| formula | symmetry | method | result |
|---|---|---|---|
| C2H10CeCl3O3 | P-1 | r2SCAN+rVV10 | second-order elastic constant C24 -1.3 GPa; second-order elastic constant C25 2.7 GPa; second-order elastic constant C26 6.0 GPa; second-order elastic constant C34 -4.1 GPa; second-order elastic constant C35 0.2 GPa; second-order elastic constant C36 -1.1 GPa |
| SrMg3Cu | Pm-3m, no. 221 | r2SCAN meta-GGA | reflectivity at 450 nm 64 %; reflectivity at 550 nm 62 %; reflectivity at 633 nm 60 %; reflectivity at 650 nm 58 % |
| Sc2RhCuAl4 | Amm2 | r2SCAN meta-GGA | imaginary part of the interband dielectric function at 0.5 eV 46; imaginary part of the interband dielectric function at 0.75 eV 33; imaginary part of the interband dielectric function at 1 eV 33; imaginary part of the interband dielectric function at 1.25 eV 30; imaginary part of the interband dielectric function at 1.5 eV 30; imaginary part of the interband dielectric function at 2 eV 18 |
| Hf2TiRh3 | Immm, no. 71 | r2SCAN meta-GGA | Re(ε) at 633 nm 7.2; imaginary relative permittivity (2nk) at 633 nm 22 |